Computed values

Calculations on monoclinic MnInO5As in Cc with r²SCAN+U+rVV10 yield a cell volume (Z = 8) of 832.0 Å³ and a volume per atom of 13.00 Å³. Calculations on rock-salt GaN with rSCAN yield a unit cell volume of 75.40 Å³ and a number of atoms in the cell of 8.